First-principles data

Sr2Ge in Fm-3m, #225 by the RPA on the bulk modulus (on r²SCAN's orbitals) -> bulk modulus by the RPA 31 GPa